Compound	Space group	Theory	Conventional cell volume (Z = 1) [Å³]
TaCrIrNi	Pmmm	DFT-PBEsol	52.89